Computed values

ordered PbZr0.5Ti0.5O3 (P4mm, no. 99), F incorporated on the O sublattice, site multiplicity 1, Wyckoff letter b, coordinates 0.5, 0.5, 0.85 / r2SCAN with HSE06 band edges (remark: further charges may be stable) / luminescence band width at 300 K for capture of a hole by the defect with charge 0 0.62 eV
thortveitite (Sc2Si2O7) (C2/m, no. 12), Si vacancy defect / r2SCAN with HSE06 band edges (remark: further charges may be stable) / luminescence band width at 300 K for capture of a hole by the defect with charge -3 0.83 eV
orthorhombic perovskite SrSnO3 (Pnma, no. 62), Li incorporated on the Sr sublattice / r2SCAN with HSE06 band edges / emission linewidth at 300 K for electron capture by the 0 charge state 0.60 eV
O9 Se2 V2 (P21/c, no. 14), H at an interstitial site / r2SCAN+rVV10 with HSE06 band edges (remark: further charges may be stable) / luminescence band width at 300 K for capture of a hole by the defect with charge 0 0.57 eV
Mg4ZrN4 (P-1), Co on Zr's site / r2SCAN with HSE06 band edges / luminescence band width at 300 K for capture of a hole by the defect with charge -1 0.47 eV
Ag1 Ga1 Mg2 Te4 (I-42m, no. 121), F incorporated on the Te sublattice / r2SCAN+rVV10 with HSE06 band edges (remark: further charges may be stable) / luminescence band width at 300 K for capture of a hole by the defect with charge -1 0.45 eV
O6 Sr1 V2 (C2/m, no. 12), Si incorporated on the vanadium sublattice / r2SCAN with HSE06 band edges (remark: The perfect crystal gains by a distortion that a defect or a carrier set off in another calculation, so it is probably unstable at 0 K, and these numbers are for the undistorted form) / emission linewidth at 300 K for electron capture by the 0 charge state 0.63 eV
beta-Si3N4, N vacancy defect, Wyckoff position 2c at (1/3, 2/3, 0.25) / DD-RSH-CAM (remark: further charges may be stable) / luminescence band width at 300 K for capture of a hole by the defect with charge 0 0.73 eV
In6 O12 Te1 (R-3, no. 148), N incorporated on the O sublattice, Wyck. 18f, x/a = 0.03, y/b = 0.18, z/c = 0.88 / r2SCAN with HSE06 band edges / luminescence band width at 300 K for capture of a hole by the defect with charge -1 0.58 eV
chalcopyrite BeSnP2, P vacancy defect / r2SCAN with HSE06 band edges / emission linewidth at 300 K for electron capture by the +1 charge state 0.26 eV
ordered SrSe0.2S0.8 (C2/m, no. 12), S vacancy defect, 4i Wyckoff site with reduced coordinates (0.4, 0, 0.1) / r2SCAN+rVV10 with HSE06 band edges (remark: further charges may be stable) / emission linewidth at 300 K for electron capture by the +2 charge state 0.39 eV
Bi1 Ga2 S4 (P4/nnc, no. 126), S vacancy defect / r2SCAN with HSE06 band edges / emission linewidth at 300 K for electron capture by the +2 charge state 0.57 eV
As1 Mg1 P1 Sn1 (I212121, no. 24), Cr incorporated on the Sn sublattice / r2SCAN+rVV10 with HSE06 band edges / luminescence band width at 300 K for capture of a hole by the defect with charge -1 0.23 eV
Mo3 O12 Y2 (P-421m, no. 113), F incorporated on the O sublattice, Wyck. 8f, x/a = 0.04, y/b = 0.81, z/c = 0.1 / r2SCAN with HSE06 band edges / luminescence band width at 300 K for capture of a hole by the defect with charge 0 0.76 eV
Al1 Cd1 Sb1 Te1 (R3m, no. 160), Si incorporated on the Al sublattice / r2SCAN+rVV10 with HSE06 band edges / luminescence band width at 300 K for capture of a hole by the defect with charge 0 0.22 eV
In2 O5 Ti1 (Pnma, no. 62), Ti-on-In antisite, direct coordinates 0.17 0.25 0.74, Wyckoff symbol 4c / r2SCAN with HSE06 band edges (remark: further charges may be stable) / luminescence band width at 300 K for capture of a hole by the defect with charge 0 0.60 eV